| Formula | Symmetry | System | Theory | Remark | Result |
|---|---|---|---|---|---|
| Ti5MoC6 | C2/m | - | r2SCAN+DMFT at 600 K with a fixed double counting, paramagnetic | - | calculated paramagnetic-phase band gap from dynamical mean-field theory 0.0 eV; DMFT mass enhancement 1/Z 1.08; largest instantaneous local magnetic moment along one axis from DMFT 1.72 μ_B; largest long-lived local moment of the paramagnet along a single axis from dynamical mean-field theory 0.12 μ_B |
| In₂GeS | P-4m2, tetragonal | - | r2SCAN+rVV10 | - | mean atomic volume 27.4 A^3/atom |
| Y6PdBr10 | P-1 | - | r2SCAN+rVV10 | - | E_form -1.81 eV atom⁻¹ |
| Ni2FeV3(PO4)6 | P1 | - | r2SCAN+U | - | energy above hull (E_hull) 17 meV per atom; mass per unit volume 3.50 g cm⁻³ |
| Mn₂CoGe | Imm2, orthorhombic | - | r2SCAN + spin-orbit coupling | - | m_orb(Co) for M ∥ a 0.061 μ_B; Co orbital moment for magnetization along the b axis 0.056 μ_B |
| Cs3Rh2O4 | Cmcm | - | DFT (r2SCAN) | - | Rh atomic magnetic moment μ(Rh) 0.84 μ_B |
| Ca₂Pd₅Sn | I4mm, tetragonal | - | DFT (r2SCAN) | - | ε′(633 nm) -8.0; Im(ε) at 633 nm 18 |
| Ca3GeN3 | R-3 | - | DFT (r2SCAN) | - | average phonon frequency of the Ca atoms 217 cm⁻¹; average phonon frequency of the Ge atoms 248 cm⁻¹; average phonon frequency of the N atoms 428 cm⁻¹ |
| C₉H₁₉O₅P | P-1, triclinic | - | r2SCAN+rVV10 | - | zz component of the P electric-field-gradient tensor in its principal axis system 3.84 ×10²¹ V/m²; η of the EFG at P 0.10 |
| Sr₂Ga₃ | Fdd2, orthorhombic | - | DFT (r2SCAN) | - | absorption cross section per particle volume (C_abs/V) for a small sphere immersed in water, 400 to 700 nm 18 μm²/μm³; absorption cross section per particle volume (C_abs/V) for a small sphere immersed in water, 700 to 1350 nm 5.0 μm²/μm³ |
| cubic Y2O3 | Ia-3 | Al on Y's site, site 8a at 0 0 0 | DD-RSH-CAM | - | (+3/+2) level relative to the valence band maximum 1.61 eV; (+3/+2) level's depth below the conduction band minimum 5.45 eV; (+2/0) level relative to the valence band maximum 2.16 eV; (+2/0) level's depth below the conduction band minimum 4.90 eV |
| ThRhSb(110) slab | F-43m, cubic | 9.4 Å thick film | hybrid DFT (HSE06) | - | surface EA 3.03 eV |
| YPt2Al2 | P4/nmm | - | DFT (r2SCAN) | - | mean atoms-in-molecules (AIM) charge on Y 1.82 e; mean atoms-in-molecules (AIM) charge on Pt -2.78 e; mean atoms-in-molecules (AIM) charge on Al 1.87 e |
| NaCu₃O₂ | Ibam, orthorhombic | - | r2SCAN shifted to the HSE06 gap | - | n(0) 2.36; electronic part of the relative permittivity (εel) 5.58; refractive index at a wavelength of 589 nm 2.56; Δn(λ → ∞) 0.155; double refraction for 589 nm light 0.248; direct-transition absorption onset at α = 1 × 10⁴ cm⁻¹ 2.45 eV |
| Ti4Mo3Pd | Pmmm | - | DFT (r2SCAN) | - | stiffness coefficient c44 75.1 GPa; stiffness coefficient c55 38.4 GPa; stiffness coefficient c66 36.7 GPa |
| fcc Cu(111)/rhombohedral NaLuS₂(0001) contact | - | - | r2SCAN+rVV10 with HSE06 band edges | this method failed a lab check: a barrier's change between two metals on one substrate | ΦBn 2.80 eV; ΦBp 0.451 eV |